First-principles data

When Ba₂IrO₃ (space group #71) is calculated with DFT-r2SCAN, the volume is 17 Å³ per atom.
We ran DFT-r2SCAN on YSiF7 (space group P21/c) and found that its computed band gap is 8.7 eV.